First-principles data

Calculations on SrRu2As2 (I4/mmm) with TPSS yield a density of states within about 0.2 eV of the Fermi level of 0.364 states/eV per atom.

Calculations on GaCuIrMg (No. 216) with BLYP yield a density of states within about 0.2 eV of the Fermi level of 0.401 states/eV per atom and a mean Fermi velocity of 7.529 10⁵ m/s.

With HSE, we obtain for Mg2Sc6O (Fm-3m) (-1.5% biaxial strain in the (110) plane) a density of states within about 0.2 eV of the Fermi level of 0.692 states/eV per atom, an energy relative to the unstrained cell of 4.521 meV/atom and a mean in-plane stress, positive in tension of -2.404 GPa.

Calculations on CaBa₃ (No. 187) with GGA-PBEsol yield a density of states within about 0.2 eV of the Fermi level of 1.484 states/eV per atom, a Drude plasma energy (mean over directions) of 2.100 eV, a Drude plasma energy (in the basal plane) of 2.102 eV, a Drude plasma energy (along c) of 2.096 eV, a resistivity times mean free path, ρλ (mean over directions) of 29.59 10⁻¹⁶ Ω m² and a resistivity times mean free path, ρλ (in the basal plane) of 29.70 10⁻¹⁶ Ω m².

With r²SCAN, we obtain for LuZr3N4 (Pm-3m) a density of states within about 0.2 eV of the Fermi level of 0.274 states/eV per atom, a shear modulus (Hill average) of 169.8 GPa, a Young's modulus (Hill average) of 413.9 GPa, an elastic constant C11 of 519.6 GPa, an elastic constant C12 of 108.4 GPa and an elastic constant C44 of 149.4 GPa.

Calculations on La₆As₃P (No. 8) with HISS yield a density of states within about 0.2 eV of the Fermi level of 0.417 states/eV per atom.

With TM, we obtain for ZrTiSe3Te (Cm) (-1% biaxial strain in the (100) plane) a density of states within about 0.2 eV of the Fermi level of 0.222 states/eV per atom.

Calculations on Ga₂CuAg₂ (No. 107) with vdW-DF3-opt1 yield a density of states within about 0.2 eV of the Fermi level of 0.295 states/eV per atom.

Calculations on P₂Te (No. 11) (on the lattice of P2Se) with r2SCAN+rVV10 yield a density of states within about 0.2 eV of the Fermi level of 0.235 states/eV per atom.

Calculations on a Ga₂PdPtZr₂(11-20) slab (No. 187) (4.5 Å film) with optPBE-vdW yield a density of states within about 0.2 eV of the Fermi level of 1.075 states/eV per atom.

Calculations on Ag3BiS2Te2 (C2) with r2SCAN+SOC yield a density of states within about 0.2 eV of the Fermi level of 0.469 states/eV per atom.

With vdW-DF-cx, we obtain for CoPtO₂ delafossite (+2.4% biaxial strain in the (0001) plane, other dimensions held) (remark: doubtful: the average over energy may be far from the value at the Fermi level itself, and can even change the other way) a density of states within about 0.2 eV of the Fermi level of 0.201 states/eV per atom.

With HSE, we obtain for the (10-10) surface of In3Se (R-3m) (6.8 Å film) a density of states within about 0.2 eV of the Fermi level of 0.272 states/eV per atom.

With r²SCAN, we obtain for AlGa₂Ni₄Lu (No. 166) (+1% biaxial strain in the (10-10) plane, other dimensions held) a density of states within about 0.2 eV of the Fermi level of 0.447 states/eV per atom, an energy relative to the unstrained cell of 2.401 meV/atom and a mean in-plane stress, positive in tension of 2.738 GPa.

Calculations on PdAuY₂ (No. 225) with GGA-PBEsol yield a density of states within about 0.2 eV of the Fermi level of 0.710 states/eV per atom, a mean Fermi velocity of 5.318 10⁵ m/s, a shear modulus (Hill average) of 31.91 GPa, a Young's modulus (Hill average) of 86.36 GPa, an elastic constant C11 of 135.6 GPa and an elastic constant C12 of 79.12 GPa.

Calculations on ZnGePAs (No. 160) (at 1 GPa) with r2SCAN+SOC yield a density of states within about 0.2 eV of the Fermi level of 0.042 states/eV per atom.

Calculations on Mo₄Si₃Ge (No. 12) with GGA-PBEsol (remark: doubtful: it relaxed to a cell whose proportions differ from the given one's by over 8%) yield a density of states within about 0.2 eV of the Fermi level of 0.727 states/eV per atom, a shear modulus (Hill average) of 82.50 GPa, a Young's modulus (Hill average) of 218.3 GPa, a Poisson's ratio (Hill average) of 0.323, a longitudinal speed of sound in a polycrystal of 6.406 km/s and a transverse speed of sound in a polycrystal of 3.276 km/s.

With r²SCAN, we obtain for a Ti₅S₄(110) slab (No. 87) (13.2 Å film) a density of states within about 0.2 eV of the Fermi level of 0.655 states/eV per atom.

With r2SCAN+SOC, we obtain for Mg4La2PtCu (Amm2) a density of states within about 0.2 eV of the Fermi level of 0.516 states/eV per atom.

Calculations on a ZnAu₃Y₄(110) slab (No. 123) (12.6 Å film) with DFT-LDA yield a density of states within about 0.2 eV of the Fermi level of 0.794 states/eV per atom.

With GGA-PBEsol, we obtain for Ti4Zn (I4/mmm) (-2.4% biaxial strain in the (100) plane) a density of states within about 0.2 eV of the Fermi level of 1.162 states/eV per atom, an energy relative to the unstrained cell of 10.77 meV/atom and a mean in-plane stress, positive in tension of -4.469 GPa.

Calculations on a PtTa(001) slab (No. 51) (19.9 Å film) with r²SCAN yield a density of states within about 0.2 eV of the Fermi level of 0.805 states/eV per atom.

Calculations on InPt₅ (No. 189) (+1.6% biaxial strain in the (0001) plane) with mBEEF yield a density of states within about 0.2 eV of the Fermi level of 1.040 states/eV per atom, an energy relative to the unstrained cell of 5.728 meV/atom and a mean in-plane stress, positive in tension of 3.653 GPa.

Calculations on plutonium (No. 225) with vdW-DF-cx (remark: not the ground state) yield a density of states within about 0.2 eV of the Fermi level of 4.455 states/eV per atom, a mean Fermi velocity of 2.151 10⁵ m/s, a spin polarisation near the Fermi level of 69.73 % and a largest spin moment on one atom of 4.228 μB.

With vdW-DF-cx, we obtain for ZrNb₂SeTe₅ (No. 156) a density of states within about 0.2 eV of the Fermi level of 0.667 states/eV per atom.

Calculations on ZrZn2Sb (I-4m2) with GGA-PBEsol yield a density of states within about 0.2 eV of the Fermi level of 0.375 states/eV per atom, a mean Fermi velocity of 5.102 10⁵ m/s, a shear modulus (Hill average) of 66.08 GPa, a Young's modulus (Hill average) of 163.7 GPa, an elastic constant C11 of 160.2 GPa and an elastic constant C12 of 95.67 GPa.

Calculations on Pd₄GeSi (No. 99) with DFT-LDA yield a density of states within about 0.2 eV of the Fermi level of 0.171 states/eV per atom.

Calculations on Ir2PdGa3 (P4/mmm) (+4.5% shear strain between [100] and [001]) with MN12-SX yield a density of states within about 0.2 eV of the Fermi level of 0.176 states/eV per atom.

Calculations on Ru₆AgNi (No. 10) with WC yield a density of states within about 0.2 eV of the Fermi level of 0.971 states/eV per atom.

With r²SCAN, we obtain for AuCaBa₂ (No. 59) (-1.6% biaxial strain in the (100) plane) a density of states within about 0.2 eV of the Fermi level of 1.124 states/eV per atom, an energy relative to the unstrained cell of 1.801 meV/atom and a mean in-plane stress, positive in tension of -0.401 GPa.

With SOGGA11, we obtain for YAuP2 (I-4m2) a density of states within about 0.2 eV of the Fermi level of 0.323 states/eV per atom, a mean Fermi velocity of 4.346 10⁵ m/s, a Drude plasma energy (mean over directions) of 2.996 eV, a Drude plasma energy (in the basal plane) of 3.112 eV, a Drude plasma energy (along c) of 2.748 eV and a resistivity times mean free path, ρλ (mean over directions) of 33.97 10⁻¹⁶ Ω m².

Calculations on Cu₂Ca₂Si (No. 15) with HISS yield a density of states within about 0.2 eV of the Fermi level of 0.161 states/eV per atom.